DFT (r2SCAN) gives Sc6MgNi5 (space group Cmmm, #65) a colour CIELAB (L*) of 66, a colour CIELAB (a*) of 3, a colour CIELAB (b*) of -7 and a colour CIELAB (C*) of 7.